First-principles data

r²SCAN predicts that F4MnZn (space group Pnc2, no. 30) (remark: not the ground state) has a volume of the unit cell of 144.7 Å³ and a number of atoms in the cell of 12.